DFT results

crystal	space group	system	theory	remark	result
LiSr₃TaO₆	R3̄c	holes in the valence band	HSE06 + SOC	-	maximum PF/τ at 300 K 15 ×10¹⁰ W/(m K² s); maximum PF/τ at 600 K 23 ×10¹⁰ W/(m K² s); maximum PF/τ at 900 K 24 ×10¹⁰ W/(m K² s)
ZrCoP	Pnma	negative charge carriers (e⁻)	HSE06 + SOC	-	maximum PF/τ at 300 K 3.4 ×10¹⁰ W/(m K² s); maximum PF/τ at 600 K 11 ×10¹⁰ W/(m K² s); maximum PF/τ at 900 K 17 ×10¹⁰ W/(m K² s)
Dy2O3	P-3m1	electrons	r2SCAN + SOC	-	maximum PF/τ at 300 K 7.1 ×10¹⁰ W/(m K² s); maximum PF/τ at 600 K 25 ×10¹⁰ W/(m K² s); maximum PF/τ at 900 K 51 ×10¹⁰ W/(m K² s)
Sc₂O₂S	P3̄m1	holes in the valence band	r2SCAN + SOC	-	maximum PF/τ at 300 K 15 ×10¹⁰ W/(m K² s); maximum PF/τ at 600 K 34 ×10¹⁰ W/(m K² s); maximum PF/τ at 900 K 50 ×10¹⁰ W/(m K² s)
Cu3PSe4	I-42m	holes	r2SCAN + SOC	The undoped crystal's own electrons and holes change the coefficient by 10 μV/K or more up to 10¹⁸ per cm³ at 300 K, up to 10¹⁹ at 600 K and up to 10²⁰ at 900 K, and the second set's often at heavier doping and lower temperature too. Those values, of which some even have their sign reversed, hang on the gap, and on giving electrons and holes the same relaxation time. r2SCAN usually makes a gap too narrow. HSE06 gives these bands a gap of 0.89 eV	peak τ-scaled power factor σS²/τ at 300 K under the constraint abs(S) ≥ 100 μV K⁻¹ 19 ×10¹⁰ W/(m K² s)
Mg₂TiGeN₄	Pmn2₁	holes in the valence band	HSE06 + SOC	-	maximum PF/τ at 300 K 12 ×10¹⁰ W/(m K² s); maximum PF/τ at 600 K 29 ×10¹⁰ W/(m K² s); maximum PF/τ at 900 K 36 ×10¹⁰ W/(m K² s)
Mg₂Ga₂S₅	P3̄m1	negative charge carriers (e⁻)	r2SCAN + SOC	-	peak τ-scaled power factor σS²/τ at 300 K under the constraint abs(S) ≥ 100 μV K⁻¹ 2.2 ×10¹⁰ W/(m K² s); peak τ-scaled power factor σS²/τ at 600 K under the constraint abs(S) ≥ 100 μV K⁻¹ 7.1 ×10¹⁰ W/(m K² s)
stannite Cu₂MgSnS₄	-	negative charge carriers (e⁻)	HSE06 + SOC	-	peak τ-scaled power factor σS²/τ at 600 K under the constraint abs(S) ≥ 100 μV K⁻¹ 4.9 ×10¹⁰ W/(m K² s); peak τ-scaled power factor σS²/τ at 900 K under the constraint abs(S) ≥ 100 μV K⁻¹ 9.6 ×10¹⁰ W/(m K² s)
Li₃TaO₄	P2/c	negative charge carriers (e⁻)	r2SCAN + SOC	-	maximum PF/τ at 300 K 14 ×10¹⁰ W/(m K² s); maximum PF/τ at 600 K 28 ×10¹⁰ W/(m K² s); maximum PF/τ at 900 K 32 ×10¹⁰ W/(m K² s)
InPSe₃S	P1	negative charge carriers (e⁻)	r2SCAN + SOC	-	peak τ-scaled power factor σS²/τ at 300 K under the constraint abs(S) ≥ 100 μV K⁻¹ 4.0 ×10¹⁰ W/(m K² s); peak τ-scaled power factor σS²/τ at 600 K under the constraint abs(S) ≥ 100 μV K⁻¹ 13 ×10¹⁰ W/(m K² s)
Cd2(SO4)(OH)2	C2/c	electrons	r2SCAN + SOC	-	maximum PF/τ at 300 K 2.7 ×10¹⁰ W/(m K² s); maximum PF/τ at 600 K 7.6 ×10¹⁰ W/(m K² s); maximum PF/τ at 900 K 14 ×10¹⁰ W/(m K² s)
Ba₂OBr₂	Ibam	negative charge carriers (e⁻)	r2SCAN + SOC	-	maximum PF/τ at 300 K 3.3 ×10¹⁰ W/(m K² s); maximum PF/τ at 600 K 9.4 ×10¹⁰ W/(m K² s); maximum PF/τ at 900 K 18 ×10¹⁰ W/(m K² s)
ordered SrSe₀.₂₅S₀.₇₅	P4/mmm	holes in the valence band	HSE06 + SOC	-	peak τ-scaled power factor σS²/τ at 600 K under the constraint abs(S) ≥ 100 μV K⁻¹ 12 ×10¹⁰ W/(m K² s)
Cr₂ZrO₈	P3̄m1	negative charge carriers (e⁻)	r2SCAN + SOC	-	maximum PF/τ at 300 K 13 ×10¹⁰ W/(m K² s); maximum PF/τ at 600 K 34 ×10¹⁰ W/(m K² s); maximum PF/τ at 900 K 49 ×10¹⁰ W/(m K² s)
SrSe2O5	P-1	electrons	HSE06 + SOC	-	maximum PF/τ at 300 K 6.4 ×10¹⁰ W/(m K² s); maximum PF/τ at 600 K 8.0 ×10¹⁰ W/(m K² s); maximum PF/τ at 900 K 8.4 ×10¹⁰ W/(m K² s)
CuHg₂AlTe₄	Pmn2₁	holes in the valence band	HSE06 + SOC	-	maximum PF/τ at 600 K 13 ×10¹⁰ W/(m K² s); maximum PF/τ at 900 K 23 ×10¹⁰ W/(m K² s)